Computed values

r²SCAN gives monoclinic ZnAs2 a temperature coefficient of the band gap at 300 K of -0.27 meV/K, a zero-point renormalisation (ZPR) of Eg of -41 meV, a band gap renormalization at 300 K of -97 meV, an Eg(300 K) − Eg(0 K) of -56 meV and an orientationally averaged clamped-ion permittivity of 11.40.
r²SCAN predicts that Ba5SrO6 in C2/m has a temperature coefficient of the band gap at 300 K of -0.11 meV/K, a zero-point renormalisation (ZPR) of Eg of -304 meV, a band gap renormalization at 300 K of -286 meV, an Eg(300 K) − Eg(0 K) of 18 meV and an orientationally averaged clamped-ion permittivity of 3.80.